- Ru$_3$YbBa$_4$O$_{12}$ (#8): r2SCAN meta-GGA calculated minimum direct energy gap 0.05 eV, calculated band gap with SOC 0.06 eV